DFT (r2SCAN) predicts that RbCd(CO$_{3}$)F (P-6c2) has an electron effective mass m* of 0.57 mₑ.
r2SCAN+rVV10 gives C$_{6}$H$_{16}$Cl$_{4}$N$_{2}$Pb (P2$_{1}$/c) an electron effective mass m* of 0.61 mₑ.
DFT (r2SCAN) predicts that Na$_{3}$Cu(CO$_{3}$)(PO$_{4}$) (P2$_{1}$/m) has an electron effective mass m* of 17.00 mₑ.
r2SCAN+U+rVV10 predicts that Cs2InTiCl6 (Immm) has an electron effective mass m* of 7.60 mₑ.
DFT (PBEsol) predicts that Ga$_{2}$BNP$_{2}$ (Cm) (remark: doubtful: the gap is so narrow that the bands may be inverted) has an electron effective mass m* of 0.34 mₑ.
r2SCAN+rVV10 predicts that YAgS$_{2}$ (R-3m) has an electron effective mass m* of 0.59 mₑ.
DFT (r2SCAN) predicts that La3YLu2O9 (P3m1) (-1% biaxial strain in the (10-10) plane) has an electron effective mass m* of 2.02 mₑ.
r2SCAN+U+rVV10 predicts that Ca$_{2}$FeO$_{3}$Br (P4/nmm) has an electron effective mass m* of 20.00 mₑ.
DFT (r2SCAN) gives RbK2AgF6 (P21/c) an electron effective mass m* of 15.00 mₑ.
SCAN gives BaSi$_{7}$P$_{10}$ (P1) an electron effective mass m* of 0.35 mₑ.
r2SCAN+U+rVV10 gives KVCl$_{4}$ (I4$_{1}$/amd) an electron effective mass m* of 4.60 mₑ.
r2SCAN+rVV10 predicts that CmH2Cl (P-3m1) has an electron effective mass m* of 4.80 mₑ.
r2SCAN+rVV10 gives PbSnTe$_{2}$ (P4/mmm) an electron effective mass m* of 0.16 mₑ.
rVV10 predicts that C$_{7}$H$_{6}$ClN$_{3}$O$_{4}$S$_{2}$ (P1) ((001) in-plane biaxial strain of +1%) (remark: doubtful: the cell isn't fully relaxed) has an electron effective mass m* of 4.36 mₑ.
r2SCAN+rVV10 predicts that rubidium germanium triiodide (RbGeI$_{3}$) (P2$_{1}$2$_{1}$2$_{1}$) has an electron effective mass m* of 0.54 mₑ.
DFT (r2SCAN) predicts that AgUVO$_{6}$ (P2$_{1}$/c) has an electron effective mass m* of 6.60 mₑ.
r2SCAN+rVV10 gives Rb$_{2}$AgLuCl$_{6}$ (Fm-3m) an electron effective mass m* of 0.37 mₑ.
GFN1-xTB (tight binding) predicts that InB3N4 (P-43m) has an electron effective mass m* of 0.65 mₑ.
DFT (PBEsol) gives Cu6TiWSe8 (F-43m) an electron effective mass m* of 0.82 mₑ.
HLE16 predicts that ordered Sn$_{1.5}$Si$_{0.5}$GeN$_{4}$ (Cm) has an electron effective mass m* of 0.16 mₑ.
r2SCAN+rVV10 gives GaI2 (R3c) an electron effective mass m* of 1.30 mₑ.
r2SCAN+rVV10 gives KNaAuBi (P2$_{1}$/m) an electron effective mass m* of 0.28 mₑ.
DFT (r2SCAN) predicts that KAlAs$_{2}$O$_{7}$ (P-1) has an electron effective mass m* of 0.52 mₑ.
DFT (LDA) gives CCl$_{2}$F$_{3}$I (Cmce) (remark: doubtful) an electron effective mass m* of 3.17 mₑ.